DFT results

According to PET-OMat-S (machine-learned potential), orthorhombic In2Ga2AsP3 in Fmm2, orthorhombic has a cell volume V of 777.0 Å³ and a number of atoms in the cell of 32.
According to DFT (r2SCAN), tetragonal GdHfH4 in P4/mmm, tetragonal has a volume of the conventional unit cell of 61.20 Å³, a number of formula units Z of 1 and a volume per atom of 10.20 Å³.
According to MACE-MPA-0 (machine-learned potential), GeBiSbS4 in I-4m2 has a volume of the conventional unit cell (14 atoms) of 337.4 Å³.
At the MACE-MPA-0 (machine-learned potential) level, hexagonal YNiZn4 in P-6m2, hexagonal shows a unit-cell volume of 95.97 Å³, a number of atoms in the cell of 6 and a volume per atom of 15.99 Å³.
At the DFT (r2SCAN) level, rhombohedral Zn2Pb3S3Se2 in R-3m, rhombohedral shows a conventional cell volume (hexagonal axes, Z = 3) of 695.9 Å³.
At the DFT (r2SCAN) level, orthorhombic Hf3In2Ga in Cmcm, orthorhombic shows a volume of the unit cell (Z = 4) of 488.6 Å³.
At the r2SCAN+D3(BJ) level, trigonal SnBiTe3 in P-31m, trigonal shows a cell volume (10 atoms) of 361.7 Å³.
According to r2SCAN+rVV10, half-Heusler ZrRuSb has a unit-cell volume (12 atoms) of 249.5 Å³.